{"formula": "Mg2HgCdSe4", "sg": "I-42m", "case": "holes", "xc": "r²SCAN + SOC", "Seebeck coefficient (1e+18 cm⁻³ doping, 300 K) [μV/K]": 512, "Seebeck coefficient (1e+19 cm⁻³ doping, 300 K) [μV/K]": 323, "Seebeck coefficient (1e+20 cm⁻³ doping, 300 K) [μV/K]": 167, "Seebeck coefficient (1e+21 cm⁻³ doping, 300 K) [μV/K]": 62}
{"formula": "aluminum trifluoride", "sg": "Cmcm", "case": "holes", "xc": "r²SCAN + SOC", "remark": "The holes are so heavy that they may hop rather than move in bands, which the calculation assumes", "Seebeck coefficient (1e+18 cm⁻³ doping, 300 K) [μV/K]": 733, "Seebeck coefficient (1e+19 cm⁻³ doping, 300 K) [μV/K]": 535, "Seebeck coefficient (1e+20 cm⁻³ doping, 300 K) [μV/K]": 340, "Seebeck coefficient (1e+21 cm⁻³ doping, 300 K) [μV/K]": 165}
{"formula": "Zn2SnSiAs4", "sg": "I-42m", "case": "electrons", "xc": "r²SCAN + SOC", "remark": "The undoped crystal's own electrons and holes change the coefficient by 10 μV/K or more up to 10¹⁸ per cm³ at 600 K and up to 10¹⁹ at 900 K, and the second set's often at heavier doping and lower temperature too. Those values hang on the gap, and on giving electrons and holes the same relaxation time. r2SCAN usually makes a gap too narrow. HSE06 gives these bands a gap of 0.69 eV", "Seebeck coefficient (1e+18 cm⁻³ doping, 300 K) [μV/K]": -338, "Seebeck coefficient (1e+19 cm⁻³ doping, 300 K) [μV/K]": -157, "Seebeck coefficient (1e+20 cm⁻³ doping, 300 K) [μV/K]": -49}
{"formula": "TaSeO5", "sg": "P1", "case": "n-type carriers", "xc": "r²SCAN + SOC", "Seebeck coefficient (1e+18 cm⁻³ doping, 300 K) [μV/K]": -547, "Seebeck coefficient (1e+19 cm⁻³ doping, 300 K) [μV/K]": -352, "Seebeck coefficient (1e+20 cm⁻³ doping, 300 K) [μV/K]": -178, "Seebeck coefficient (1e+21 cm⁻³ doping, 300 K) [μV/K]": -55}
{"formula": "HfGeTe", "sg": "P4/nmm", "case": "holes", "xc": "HSE06 + SOC", "Seebeck coefficient (1e+20 cm⁻³ doping, 300 K) [μV/K]": -3}
{"formula": "α-PbO2-type germanium oxide", "sg": "Pbcn", "case": "n-type carriers", "xc": "r²SCAN + SOC", "Seebeck coefficient (1e+18 cm⁻³ doping, 300 K) [μV/K]": -315, "Seebeck coefficient (1e+19 cm⁻³ doping, 300 K) [μV/K]": -136, "Seebeck coefficient (1e+20 cm⁻³ doping, 300 K) [μV/K]": -36}
{"formula": "Sr2Ca2Bi2O", "sg": "I4/mmm", "case": "holes", "xc": "r²SCAN + SOC", "remark": "The undoped crystal's own electrons and holes change the coefficient by 10 μV/K or more up to 10¹⁸ per cm³ at 900 K, and the second set's often at heavier doping and lower temperature too. Those values hang on the gap, and on giving electrons and holes the same relaxation time. r2SCAN usually makes a gap too narrow. HSE06 gives these bands a gap of 0.75 eV", "Seebeck coefficient (1e+18 cm⁻³ doping, 300 K) [μV/K]": 367, "Seebeck coefficient (1e+19 cm⁻³ doping, 300 K) [μV/K]": 189, "Seebeck coefficient (1e+20 cm⁻³ doping, 300 K) [μV/K]": 73}
{"formula": "BaCu2SnSeS3", "sg": "P1", "case": "electrons", "xc": "HSE06 + SOC", "Seebeck coefficient (1e+18 cm⁻³ doping, 300 K) [μV/K]": -351, "Seebeck coefficient (1e+19 cm⁻³ doping, 300 K) [μV/K]": -166, "Seebeck coefficient (1e+20 cm⁻³ doping, 300 K) [μV/K]": -49, "Seebeck coefficient (1e+21 cm⁻³ doping, 300 K) [μV/K]": -28}
{"formula": "Sr4Bi2S", "sg": "Cmce", "case": "n-type carriers", "xc": "r²SCAN + SOC", "remark": "The undoped crystal's own electrons and holes change the coefficient by 10 μV/K or more up to 10¹⁸ per cm³ at 900 K, and the second set's often at heavier doping and lower temperature too. Those values hang on the gap, and on giving electrons and holes the same relaxation time. r2SCAN usually makes a gap too narrow. HSE06 gives these bands a gap of 0.62 eV", "Seebeck coefficient (1e+18 cm⁻³ doping, 300 K) [μV/K]": -232, "Seebeck coefficient (1e+19 cm⁻³ doping, 300 K) [μV/K]": -86, "Seebeck coefficient (1e+20 cm⁻³ doping, 300 K) [μV/K]": -46}
{"formula": "lead tetraborate", "sg": "Pmn2_1", "case": "holes", "xc": "HSE06 + SOC", "Seebeck coefficient (1e+18 cm⁻³ doping, 300 K) [μV/K]": 568, "Seebeck coefficient (1e+19 cm⁻³ doping, 300 K) [μV/K]": 371, "Seebeck coefficient (1e+20 cm⁻³ doping, 300 K) [μV/K]": 187, "Seebeck coefficient (1e+21 cm⁻³ doping, 300 K) [μV/K]": 60}
{"formula": "MgSc2HfO6", "sg": "R3", "case": "n-type carriers", "xc": "r²SCAN + SOC", "Seebeck coefficient (1e+18 cm⁻³ doping, 300 K) [μV/K]": -803, "Seebeck coefficient (1e+19 cm⁻³ doping, 300 K) [μV/K]": -604, "Seebeck coefficient (1e+20 cm⁻³ doping, 300 K) [μV/K]": -407, "Seebeck coefficient (1e+21 cm⁻³ doping, 300 K) [μV/K]": -216}
{"formula": "In2SnS", "sg": "I-42d", "case": "holes", "xc": "r²SCAN + SOC", "remark": "The undoped crystal's own electrons and holes change the coefficient by 10 μV/K or more up to 10¹⁹ per cm³ at 300 K, up to 10²⁰ at 600 K and up to 10²⁰ at 900 K, and the second set's often at heavier doping and lower temperature too. Those values, of which some even have their sign reversed, hang on the gap, and on giving electrons and holes the same relaxation time. r2SCAN can close a real gap. HSE06 gives these bands a gap of 0.25 eV", "Seebeck coefficient (1e+18 cm⁻³ doping, 300 K) [μV/K]": -43, "Seebeck coefficient (1e+19 cm⁻³ doping, 300 K) [μV/K]": 145, "Seebeck coefficient (1e+20 cm⁻³ doping, 300 K) [μV/K]": 183, "Seebeck coefficient (1e+21 cm⁻³ doping, 300 K) [μV/K]": 77}
{"formula": "copper indium selenophosphate", "sg": "P-31c", "case": "n-type carriers", "xc": "HSE06 + SOC", "Seebeck coefficient (1e+18 cm⁻³ doping, 300 K) [μV/K]": -289, "Seebeck coefficient (1e+19 cm⁻³ doping, 300 K) [μV/K]": -117, "Seebeck coefficient (1e+20 cm⁻³ doping, 300 K) [μV/K]": -50}
{"formula": "HgZnSe2", "sg": "Cm", "case": "holes", "xc": "r²SCAN + SOC", "remark": "The undoped crystal's own electrons and holes change the coefficient by 10 μV/K or more up to 10¹⁸ per cm³ at 600 K and up to 10¹⁹ at 900 K, and the second set's often at heavier doping and lower temperature too. Those values, of which some even have their sign reversed, hang on the gap, and on giving electrons and holes the same relaxation time. r2SCAN usually makes a gap too narrow. HSE06 gives these bands a gap of 0.84 eV", "Seebeck coefficient (1e+18 cm⁻³ doping, 300 K) [μV/K]": 418, "Seebeck coefficient (1e+19 cm⁻³ doping, 300 K) [μV/K]": 236, "Seebeck coefficient (1e+20 cm⁻³ doping, 300 K) [μV/K]": 114, "Seebeck coefficient (1e+21 cm⁻³ doping, 300 K) [μV/K]": 46}
{"formula": "La3SbO7", "sg": "Cmcm", "case": "holes", "xc": "r²SCAN + SOC", "Seebeck coefficient (1e+18 cm⁻³ doping, 300 K) [μV/K]": 633, "Seebeck coefficient (1e+19 cm⁻³ doping, 300 K) [μV/K]": 435, "Seebeck coefficient (1e+20 cm⁻³ doping, 300 K) [μV/K]": 241, "Seebeck coefficient (1e+21 cm⁻³ doping, 300 K) [μV/K]": 77}
{"formula": "Mg2ScNbN4", "sg": "P2/m", "case": "holes", "xc": "r²SCAN + SOC", "remark": "The undoped crystal's own electrons and holes change the coefficient by 10 μV/K or more up to 10¹⁸ per cm³ at 600 K and up to 10¹⁹ at 900 K, and the second set's often at heavier doping and lower temperature too. Those values, of which some even have their sign reversed, hang on the gap, and on giving electrons and holes the same relaxation time. r2SCAN usually makes a gap too narrow. HSE06 gives these bands a gap of 1.08 eV", "Seebeck coefficient (1e+18 cm⁻³ doping, 300 K) [μV/K]": 508, "Seebeck coefficient (1e+19 cm⁻³ doping, 300 K) [μV/K]": 316, "Seebeck coefficient (1e+20 cm⁻³ doping, 300 K) [μV/K]": 162, "Seebeck coefficient (1e+21 cm⁻³ doping, 300 K) [μV/K]": 77}
{"formula": "ErB2C2", "sg": "P4/mbm", "case": "electrons", "xc": "hybrid DFT (HSE06)", "Seebeck coefficient (1e+18 cm⁻³ doping, 300 K) [μV/K]": -5, "Seebeck coefficient (1e+19 cm⁻³ doping, 300 K) [μV/K]": -5, "Seebeck coefficient (1e+20 cm⁻³ doping, 300 K) [μV/K]": -5, "Seebeck coefficient (1e+21 cm⁻³ doping, 300 K) [μV/K]": -4}
{"formula": "alpha-silver orthovanadate", "case": "holes", "xc": "r²SCAN + SOC", "remark": "The undoped crystal's own electrons and holes change the coefficient by 10 μV/K or more up to 10¹⁸ per cm³ at 900 K, and the second set's often at heavier doping and lower temperature too. Those values hang on the gap, and on giving electrons and holes the same relaxation time. r2SCAN usually makes a gap too narrow. HSE06 gives these bands a gap of 2.03 eV", "Seebeck coefficient (1e+18 cm⁻³ doping, 300 K) [μV/K]": 615, "Seebeck coefficient (1e+19 cm⁻³ doping, 300 K) [μV/K]": 418, "Seebeck coefficient (1e+20 cm⁻³ doping, 300 K) [μV/K]": 228, "Seebeck coefficient (1e+21 cm⁻³ doping, 300 K) [μV/K]": 81}
{"formula": "AgCoS2", "sg": "R-3m", "case": "holes", "xc": "HSE06 + SOC", "Seebeck coefficient (1e+18 cm⁻³ doping, 300 K) [μV/K]": 476, "Seebeck coefficient (1e+19 cm⁻³ doping, 300 K) [μV/K]": 285, "Seebeck coefficient (1e+20 cm⁻³ doping, 300 K) [μV/K]": 138, "Seebeck coefficient (1e+21 cm⁻³ doping, 300 K) [μV/K]": 46}
{"formula": "Be2TeS", "sg": "I-42d", "case": "n-type carriers", "xc": "r²SCAN + SOC", "Seebeck coefficient (1e+18 cm⁻³ doping, 300 K) [μV/K]": -453, "Seebeck coefficient (1e+19 cm⁻³ doping, 300 K) [μV/K]": -264, "Seebeck coefficient (1e+20 cm⁻³ doping, 300 K) [μV/K]": -106, "Seebeck coefficient (1e+21 cm⁻³ doping, 300 K) [μV/K]": -27}
{"formula": "YNbO4", "sg": "P2/c", "case": "holes", "xc": "HSE06 + SOC", "Seebeck coefficient (1e+18 cm⁻³ doping, 300 K) [μV/K]": 587, "Seebeck coefficient (1e+19 cm⁻³ doping, 300 K) [μV/K]": 390, "Seebeck coefficient (1e+20 cm⁻³ doping, 300 K) [μV/K]": 202, "Seebeck coefficient (1e+21 cm⁻³ doping, 300 K) [μV/K]": 74}
{"formula": "silicon dioxide", "sg": "Cmc2_1", "case": "holes", "xc": "r²SCAN + SOC", "remark": "The holes are so heavy that they may hop rather than move in bands, which the calculation assumes", "Seebeck coefficient (1e+18 cm⁻³ doping, 300 K) [μV/K]": 708, "Seebeck coefficient (1e+19 cm⁻³ doping, 300 K) [μV/K]": 509, "Seebeck coefficient (1e+20 cm⁻³ doping, 300 K) [μV/K]": 312, "Seebeck coefficient (1e+21 cm⁻³ doping, 300 K) [μV/K]": 127}
{"formula": "gallium orthotantalate", "sg": "C2/m", "case": "holes", "xc": "r²SCAN + SOC", "Seebeck coefficient (1e+18 cm⁻³ doping, 300 K) [μV/K]": 753, "Seebeck coefficient (1e+19 cm⁻³ doping, 300 K) [μV/K]": 554, "Seebeck coefficient (1e+20 cm⁻³ doping, 300 K) [μV/K]": 356, "Seebeck coefficient (1e+21 cm⁻³ doping, 300 K) [μV/K]": 161}
{"formula": "Ba2MgSi2O7", "sg": "C2/c", "case": "electrons", "xc": "r²SCAN + SOC", "Seebeck coefficient (1e+18 cm⁻³ doping, 300 K) [μV/K]": -395, "Seebeck coefficient (1e+19 cm⁻³ doping, 300 K) [μV/K]": -205, "Seebeck coefficient (1e+20 cm⁻³ doping, 300 K) [μV/K]": -65}
{"formula": "Na6Ge2S7", "sg": "C2/c", "case": "n-type carriers", "xc": "HSE06 + SOC", "Seebeck coefficient (1e+18 cm⁻³ doping, 300 K) [μV/K]": -370, "Seebeck coefficient (1e+19 cm⁻³ doping, 300 K) [μV/K]": -183}
{"formula": "Cu2ZnSnSeS3", "sg": "P1", "case": "n-type carriers", "xc": "HSE06 + SOC", "Seebeck coefficient (1e+18 cm⁻³ doping, 300 K) [μV/K]": -263, "Seebeck coefficient (1e+19 cm⁻³ doping, 300 K) [μV/K]": -102, "Seebeck coefficient (1e+20 cm⁻³ doping, 300 K) [μV/K]": -34}
{"formula": "PZT 75/25", "sg": "P1", "case": "holes", "xc": "r²SCAN + SOC", "Seebeck coefficient (1e+18 cm⁻³ doping, 300 K) [μV/K]": 565, "Seebeck coefficient (1e+19 cm⁻³ doping, 300 K) [μV/K]": 370, "Seebeck coefficient (1e+20 cm⁻³ doping, 300 K) [μV/K]": 193, "Seebeck coefficient (1e+21 cm⁻³ doping, 300 K) [μV/K]": 56}
{"formula": "lutetium orthoaluminate perovskite", "case": "n-type carriers", "xc": "HSE06 + SOC", "Seebeck coefficient (1e+18 cm⁻³ doping, 300 K) [μV/K]": -381, "Seebeck coefficient (1e+19 cm⁻³ doping, 300 K) [μV/K]": -194, "Seebeck coefficient (1e+20 cm⁻³ doping, 300 K) [μV/K]": -56, "Seebeck coefficient (1e+21 cm⁻³ doping, 300 K) [μV/K]": -39}
{"formula": "LiBeN", "sg": "P2_1/c", "case": "n-type carriers", "xc": "HSE06 + SOC", "Seebeck coefficient (1e+18 cm⁻³ doping, 300 K) [μV/K]": -426, "Seebeck coefficient (1e+19 cm⁻³ doping, 300 K) [μV/K]": -233, "Seebeck coefficient (1e+20 cm⁻³ doping, 300 K) [μV/K]": -79}
{"formula": "Ba3(BO3)As", "sg": "P6_3/mmc", "case": "n-type carriers", "xc": "r²SCAN + SOC", "Seebeck coefficient (1e+18 cm⁻³ doping, 300 K) [μV/K]": -573, "Seebeck coefficient (1e+19 cm⁻³ doping, 300 K) [μV/K]": -376}
{"formula": "BaAgF5", "sg": "P-1", "case": "n-type carriers", "xc": "r²SCAN + SOC", "remark": "The undoped crystal's own electrons and holes change the coefficient by 10 μV/K or more up to 10¹⁹ per cm³ at 900 K, and the second set's often at heavier doping and lower temperature too. Those values hang on the gap, and on giving electrons and holes the same relaxation time. r2SCAN usually makes a gap too narrow. HSE06 gives these bands a gap of 2.98 eV; The electrons are so heavy that they may hop rather than move in bands, which the calculation assumes", "Seebeck coefficient (1e+18 cm⁻³ doping, 300 K) [μV/K]": -787, "Seebeck coefficient (1e+19 cm⁻³ doping, 300 K) [μV/K]": -588, "Seebeck coefficient (1e+20 cm⁻³ doping, 300 K) [μV/K]": -390, "Seebeck coefficient (1e+21 cm⁻³ doping, 300 K) [μV/K]": -190}
{"formula": "euclase (BeAlSiO4(OH))", "case": "n-type carriers", "xc": "HSE06 + SOC", "Seebeck coefficient (1e+18 cm⁻³ doping, 300 K) [μV/K]": -396, "Seebeck coefficient (1e+19 cm⁻³ doping, 300 K) [μV/K]": -206, "Seebeck coefficient (1e+20 cm⁻³ doping, 300 K) [μV/K]": -66}